Computed values

FeCeGe₃ (space group I4mm)
functional: r²SCAN
calculated density: 7.40 g/cm³

C₉H₇Mo₂N₇O₆ (space group P-1)
functional: r2SCAN+rVV10 shifted to the HSE06 gap
n_∞: 1.95
ε_∞: 3.81
589 nm refractive index: 2.02
birefringence in the long-wavelength limit: 0.410
double refraction for 589 nm light: 0.473
Abbe number: 18

Pd8PtCu2 (space group C2/m)
functional: r²SCAN
μ_0M_s: 0.11 T
spin polarization of the density of states at the Fermi level: -11 %

Au₅Ag₃ (space group Pmm2)
functional: r²SCAN
ε′(633 nm): -14
imaginary part of the relative permittivity at 633 nm: 2.5